Compound & Symmetry & Functional & Maximum longitudinal piezoelectric stress coefficient [C/m²] & d_33,max [pC/N] & Largest g_33 over all crystal orientations [mV m/N] & Maximum shear piezoelectric coefficient [pC/N] & Piezoelectric d coefficient for hydrostatic loading [pC/N] & max. k_t² [%] \\
\hline
wurtzite MgS & P63mc & DFT-PBEsol & 0.68 & 17.6 & 219.6 & 22.0 & 2.1 & 8.6 \\
Sr2Ge2TeO9 & I222 & DFT-PBEsol & 0.62 & 6.9 & 63.3 & 17.4 & 0.0 & 2.6 \\